Simulation summary

CuFeSc2O5 in P-6m2
functional: r2SCAN+U
minimum energy spacing between the highest and second-highest valence bands near the band edge: 0.00 eV
absolute VBM offset between spin channels: 0.00 eV